When ZnCrP2O7 (space group P-1) is calculated with r2SCAN+U (remark: the magnetic order is undecided), the site magnetic moment (max.) is 3.10 Bohr magnetons, the magnetization is 0.38 T and the energy by which FM order is favored over the best competing order is -1 meV per magnetic atom.